Simulation summary

tetragonal Mg3LiHg2 in P4/mmm; GGA-PBEsol; cell volume V: 119.3 Å³; number of formula units Z: 1
PdAu5InSb in Amm2; MACE-MPA-0 (machine-learned potential); cell volume (Z = 2): 304.1 Å³
SrGeCl4 in P4/nmm; optB88-vdW; unit cell volume (Z = 2): 307.4 Å³
orthorhombic K2ZnO2 in Immm; AM05; unit-cell volume (Z = 2): 175.4 Å³; volume per atom: 17.54 Å³
rhombohedral Ca2AsH in R-3m; GGA-PBE; unit cell volume (hexagonal axes, 12 atoms): 278.0 Å³
cubic IrGe2 in Fm-3m; MS-PBEl; volume of the unit cell (Z = 4): 206.8 Å³
AlB2-type HfB2 in P6/mmm; GGA-PBEsol; unit cell volume (3 atoms): 29.19 Å³
tetragonal CeCuOS in P4/nmm; MACE-MPA-0 (machine-learned potential); unit cell volume: 131.1 Å³; number of atoms in the cell: 8; volume per atom: 16.39 Å³
tetragonal BaAg2Se2 in I41/amd; HSE; conventional cell volume (20 atoms): 603.6 Å³
tetragonal ordered GaP0.5Sb0.5 in I-42d; HSE; cell volume: 387.9 Å³; number of atoms in the cell: 16
orthorhombic LaGaTe2H2 in Pmm2; PET-MAD-S 1.6 (machine-learned potential); volume of the unit cell (Z = 1): 133.9 Å³
GdFeO3-type barium zirconium sulfide; r²SCANh; unit-cell volume (20 atoms): 501.2 Å³
rock-salt YP in Fm-3m; r²SCAN; unit-cell volume (8 atoms): 183.5 Å³; volume per atom: 22.94 Å³
HfSi2C3 in I-4m2; PET-OMat-S (machine-learned potential); unit-cell volume: 147.1 Å³; number of atoms in the cell: 12; volume per atom: 12.26 Å³
In2ScN3 in P-3m1; GGA-PBE; cell volume (6 atoms): 74.61 Å³
triclinic ordered Y2Mg3Si1.5Ge0.5 in P1; SevenNet-l3i5 (machine-learned potential); cell volume V (14 atoms): 311.4 Å³; volume per atom: 22.24 Å³
hexagonal MoCo9 in P-6m2; GGA-PBEsol; cell volume V (Z = 1): 109.4 Å³
WMo2N3 in Cmc21; r²SCAN; unit cell volume (Z = 4): 241.0 Å³
HfSnGe2O8 in Cm; HSE03; unit cell volume: 288.8 Å³; number of atoms in the cell: 24
rhombohedral Sr3CuAg2As3 in R32; r²SCAN; unit-cell volume (hexagonal axes): 658.2 Å³; number of atoms in the cell: 27
cubic CsTlF3 in Fm-3m; r²SCAN; volume of the conventional unit cell: 875.8 Å³; number of formula units Z: 8; volume per atom: 21.90 Å³
TiNbCo5Pt in Pmm2; HSE; volume of the conventional unit cell: 95.37 Å³; number of formula units Z: 1
Ta5Nb in P4/mmm; r²SCAN; unit cell volume: 108.2 Å³; number of formula units Z: 1
orthorhombic CsAu3Ga2 in Pnma; r²SCAN; unit cell volume (24 atoms): 550.1 Å³
orthorhombic Ba2Au2Sn in Immm; r²SCAN+D3(BJ); cell volume V: 298.5 Å³; number of atoms in the cell: 10
trigonal Cd3MgZn2O6 in P31m; GGA-PBEsol; unit cell volume: 166.2 Å³; number of formula units Z: 1; volume per atom: 13.85 Å³
Nb2ZrSe4Te2 in P-3m1; vdW-DF2; unit cell volume: 255.6 Å³; number of atoms in the cell: 9
trigonal Sc2TaC3 in P-3m1; r²SCAN; cell volume V: 72.24 Å³; number of formula units Z: 1
B2 CoFe in Pm-3m; GGA-PBEsol; unit cell volume: 22.18 Å³; number of formula units Z: 1
tetragonal RuNiAl2 in P4/mmm; GGA-PBEsol; unit-cell volume (Z = 1): 50.13 Å³
GaAlN2 in P3m1; PET-OMAD-S (machine-learned potential); volume of the unit cell (4 atoms): 43.72 Å³
tetragonal BaCaTi2O6 in I4mm; r²SCAN; cell volume: 249.4 Å³; number of formula units Z: 2